DFT results

crystal	symmetry	case	theory	remark	result	experiment
K6V3Cl14	P3	-	HSE06 hybrid DFT	-	calculated band gap 1.16 eV	-
GaAlGeSiAs2	Pmn21	-	r2SCAN meta-GGA	-	K_0 76 GPa	-
Mg4CdS5	I-4m2	interstitial Mg, in the growth that favours it most	r2SCAN with HSE06 band edges	further charges may be stable	charge-state +2 formation energy (E_F at the VB maximum) -2.32 eV	-
C10H26Cl2MgN6O8	P-1	-	r2SCAN+rVV10	-	number of electrons in occupied 2p states per O atom 5.0; centre of gravity of the occupied O 2p states with respect to the top of the valence band -4.02 eV; number of electrons in occupied 3p states per Cl atom 5.7; centre of gravity of the occupied Cl 3p states with respect to the top of the valence band -1.25 eV	-
K4LiCe3Se8	R-3m	-	r2SCAN+rVV10	-	degree of spin polarization of the current 100 %	-
Ca3STe2	I4/mmm	-	DFT (PBEsol)	-	ρ 3.982 g/cc; average nearest-neighbor distance ⟨d_NN⟩ 2.931 Å; length of lattice vector a 4.325 Å; c-axis lattice parameter 18.17 Å; average Ca-site bond length (6 nearest neighbors) 3.053 Å	-
orthorhombic perovskite lanthanum scandate	-	Mg_La defect	r2SCAN with HSE06 band edges	-	number of unpaired electrons in the +1 charge state 0.00; number of unpaired electrons in the 0 charge state 1; number of unpaired electrons in the -1 charge state 0.00	-
defect chalcopyrite ZnAl2Te4(100)/cubic ZnGa2O4(100)	-	-	r2SCAN+rVV10	-	separation work 1.44 J m-2; shortest distance across the interface 1.81 Å; interface dipole 0.371 eV	-
Y4InSn3	Pmm2	-	r2SCAN meta-GGA	-	⟨ε_2^inter⟩ (800–2500 nm) 19	-
Li2Pb3USe6	C2/m	-	r2SCAN+rVV10 shifted to the HSE06 gap	-	n_b(589 nm) 3.04	-
Ti3S4F	P21/c	-	r2SCAN+rVV10	-	magnetization M 0.00 μB/atom	-
BaPt4Sn2	I4/mcm	-	r2SCAN meta-GGA	-	minimum Pt–Pt interatomic distance 2.73 Å; distance between the nearest platinum and tin atoms 2.78 Å; distance between the nearest barium and platinum atoms 3.29 Å	-
HgInNpI6	P312	-	r2SCAN+U	-	distance between the nearest indium and iodine atoms 2.95 Å; distance between the nearest neptunium and iodine atoms 3.14 Å; distance between the nearest mercury and iodine atoms 3.94 Å	-
zinc gallate	Imma	n-type carriers	HSE06 with spin–orbit coupling	-	maximum PF/τ at 300 K 2.1 ×10¹⁰ W/(m K² s); maximum PF/τ at 600 K 5.9 ×10¹⁰ W/(m K² s); maximum PF/τ at 900 K 11 ×10¹⁰ W/(m K² s)	-
(110) AgZn2InTe4 surface	I-42m	Zn2Te2 termination above AgInTe2 and, on the other side, AgInTe2 termination above Zn2Te2	r2SCAN+rVV10	-	averaged surface energy E_surf 0.41 J m-2; average isotropic surface stress (positive = tensile) 0.4 N/m	-
Sr2Nb2O7	Cmc21	-	r2SCAN meta-GGA	signs depend on the cell's orientation	bare electronic contribution to r33 -1.37 pm/V; bare electronic contribution to r51 -0.84 pm/V; bare electronic contribution to r13 -0.80 pm/V; bare electronic contribution to r23 -0.09 pm/V; bare electronic contribution to r42 -0.09 pm/V	-
(114) Mg4BeGa4 surface	C2/m	-	r2SCAN meta-GGA	perhaps lowered by a distortion	E_surf 0.80 J m-2	-
(100) ordered GaSb0.125As0.875 surface	F-43m	a half layer of Ga termination above 4 As, from the bulk band edges	HSE06 hybrid DFT	-	VBM depth below vacuum 4.50 eV	-
WRh6Pt	C2/m	-	r2SCAN meta-GGA	-	(V_xx − V_yy)/V_zz at the W site 0.95	-
cuprite (copper(I) oxide)	-	-	MS2	-	calculated smallest direct gap 0.634 eV	band gap = 2.16 eV
MgSnP2	I-42d	+2.4% axial strain in the [110] direction	DFT (PBEsol)	-	strain energy 2.850 meV/atom; σ_uniaxial (tensile > 0) 1.522 GPa	-
orthorhombic silicon phosphide	-	-	HSE06 with spin–orbit coupling	-	intrinsic electrical conductivity in the a direction divided by the relaxation time at 900 K 0.00019 ×10¹⁸ per Ω m s; intrinsic σ/τ along b at 900 K 0.00012 ×10¹⁸ per Ω m s; undoped electrical conductivity over relaxation time along the c axis at 900 K 7.9e-05 ×10¹⁸ per Ω m s	-
orthorhombic BaAu2P4(011) on a tetragonal La2Pd2O5(100) substrate	-	-	r2SCAN+rVV10 with HSE06 band edges	-	ΔE_v (BaAu2P4 relative to La2Pd2O5) 1.93 eV; ΔE_c (BaAu2P4 relative to La2Pd2O5) -0.17 eV	-
C16H16BClFeO3	P-1	-	HSE06 hybrid DFT	-	calculated band gap 5.01 eV	-